Calculated properties

r²SCAN predicts that C₂GeSi₃Sn₂ in Pmm2 has a cell volume V of 144.5 Å³ and a number of atoms in the cell of 8.

HSE06 gives HgS₂Sn in R3m a cell volume V (hexagonal axes, 12 atoms) of 320.2 Å³.

r²SCAN gives Na2SO4 in Cmcm a cell volume V (Z = 4) of 344.7 Å³.

PBEsol predicts that Se₂Sn₅Te₃ in R-3m has a cell volume V (hexagonal axes) of 872.5 Å³ and a number of formula units Z of 3.